{"compound": "RhPd14Pt", "space_group": "Amm2", "method": "r²SCAN", "energy above the convex hull [meV atom⁻¹]": 26, "cohesive energy [eV per atom]": 4.26, "D(EF) [per eV per atom]": 1.19, "unenhanced Sommerfeld coefficient γ [mJ/(mol K²)]": 45.0, "ρ [g/cm3]": 12.39, "E_form (SOC) [eV per atom]": 0.018}
{"compound": "Na2CrTi2Te6", "space_group": "P-1", "method": "r2SCAN+rVV10", "energy above the convex hull [meV atom⁻¹]": 22, "cohesive energy [eV per atom]": 3.64, "D(EF) [per eV per atom]": 0.05, "unenhanced Sommerfeld coefficient γ [mJ/(mol K²)]": 1.3, "ρ [g/cm3]": 5.21, "E_form (SOC) [eV per atom]": -0.829}
{"compound": "Ba2BiCoO6", "space_group": "I4/mmm", "method": "r²SCAN", "energy above the convex hull [meV atom⁻¹]": 70, "cohesive energy [eV per atom]": 4.77, "D(EF) [per eV per atom]": 0.005, "unenhanced Sommerfeld coefficient γ [mJ/(mol K²)]": 0.12, "ρ [g/cm3]": 7.49, "E_form (SOC) [eV per atom]": -1.908}
{"compound": "Sr2ZnPtO6", "space_group": "R-3", "method": "r²SCAN", "energy above the convex hull [meV atom⁻¹]": 34, "cohesive energy [eV per atom]": 4.58, "D(EF) [per eV per atom]": 0.36, "unenhanced Sommerfeld coefficient γ [mJ/(mol K²)]": 8.4, "ρ [g/cm3]": 7.12, "E_form (SOC) [eV per atom]": -1.822}
{"compound": "ordered Hf0.5Zr0.5Pd3", "space_group": "P63/mmc", "method": "r²SCAN", "energy above the convex hull [meV atom⁻¹]": 0.0, "cohesive energy [eV per atom]": 5.45, "D(EF) [per eV per atom]": 0.17, "unenhanced Sommerfeld coefficient γ [mJ/(mol K²)]": 1.64, "ρ [g/cm3]": 11.87, "E_form (SOC) [eV per atom]": -0.864}
{"compound": "Cs3Na2CuF9", "space_group": "P-3m1", "method": "r²SCAN", "energy above the convex hull [meV atom⁻¹]": 28, "cohesive energy [eV per atom]": 3.56, "D(EF) [per eV per atom]": 0.66, "unenhanced Sommerfeld coefficient γ [mJ/(mol K²)]": 23.4, "ρ [g/cm3]": 4.50}
{"compound": "Ni3CrSe4", "space_group": "P-43m", "method": "r²SCAN", "energy above the convex hull [meV atom⁻¹]": 89, "cohesive energy [eV per atom]": 3.84, "D(EF) [per eV per atom]": 0.70, "unenhanced Sommerfeld coefficient γ [mJ/(mol K²)]": 13.12, "ρ [g/cm3]": 5.76}
{"compound": "CoMn2S4", "space_group": "Imma", "method": "r²SCAN", "energy above the convex hull [meV atom⁻¹]": 57, "cohesive energy [eV per atom]": 4.07, "D(EF) [per eV per atom]": 0.19, "unenhanced Sommerfeld coefficient γ [mJ/(mol K²)]": 3.15, "ρ [g/cm3]": 4.05}